{"compound": "Sr2ScAlS5 (strontium scandium aluminum sulfide)", "space_group": "No. 36", "method": "r²SCAN", "main Raman peak position [cm-1]": 330, "Raman peak area percent (strongest line)": 17, "Raman scattering efficiency of the most intense mode [×10⁻⁹ per cm per sr]": 170, "Raman efficiency summed over all modes [×10⁻⁹ per cm per sr]": 1000, "average electronic contribution to the dielectric constant": 5.09}
{"compound": "Sr3Ga3SbSi2O14", "space_group": "No. 150", "method": "r²SCAN", "main Raman peak position [cm-1]": 557, "Raman peak area percent (strongest line)": 36, "Raman scattering efficiency of the most intense mode [×10⁻⁹ per cm per sr]": 59, "Raman efficiency summed over all modes [×10⁻⁹ per cm per sr]": 160, "average electronic contribution to the dielectric constant": 3.10}
{"compound": "lanthanum heptatantalate", "space_group": "No. 188", "method": "r²SCAN", "main Raman peak position [cm-1]": 95, "Raman peak area percent (strongest line)": 18, "Raman scattering efficiency of the most intense mode [×10⁻⁹ per cm per sr]": 230, "Raman efficiency summed over all modes [×10⁻⁹ per cm per sr]": 1300, "average electronic contribution to the dielectric constant": 5.12}
{"compound": "CaWON2", "space_group": "No. 1", "method": "r²SCAN", "main Raman peak position [cm-1]": 840, "Raman peak area percent (strongest line)": 8, "Raman scattering efficiency of the most intense mode [×10⁻⁹ per cm per sr]": 6800, "Raman efficiency summed over all modes [×10⁻⁹ per cm per sr]": 86000, "average electronic contribution to the dielectric constant": 8.79}
{"compound": "calcium sulfoaluminate", "space_group": "No. 82", "method": "r²SCAN", "main Raman peak position [cm-1]": 1005, "Raman peak area percent (strongest line)": 30, "Raman scattering efficiency of the most intense mode [×10⁻⁹ per cm per sr]": 19, "Raman efficiency summed over all modes [×10⁻⁹ per cm per sr]": 62, "average electronic contribution to the dielectric constant": 2.47}
{"compound": "beta-potassium silanide", "space_group": "No. 62", "method": "r²SCAN", "main Raman peak position [cm-1]": 137, "Raman peak area percent (strongest line)": 15, "Raman scattering efficiency of the most intense mode [×10⁻⁹ per cm per sr]": 970, "Raman efficiency summed over all modes [×10⁻⁹ per cm per sr]": 6500, "average electronic contribution to the dielectric constant": 3.63}
{"compound": "calcium gluconate", "space_group": "No. 5", "method": "r2SCAN+rVV10 and r2SCAN", "main Raman peak position [cm-1]": 3060, "Raman peak area percent (strongest line)": 11, "Raman scattering efficiency of the most intense mode [×10⁻⁹ per cm per sr]": 52, "Raman efficiency summed over all modes [×10⁻⁹ per cm per sr]": 460, "average electronic contribution to the dielectric constant": 2.51}
{"compound": "stannum indium sulfide", "space_group": "No. 160", "method": "r²SCAN", "main Raman peak position [cm-1]": 326, "Raman peak area percent (strongest line)": 41, "Raman scattering efficiency of the most intense mode [×10⁻⁹ per cm per sr]": 880, "Raman efficiency summed over all modes [×10⁻⁹ per cm per sr]": 2200, "average electronic contribution to the dielectric constant": 6.51}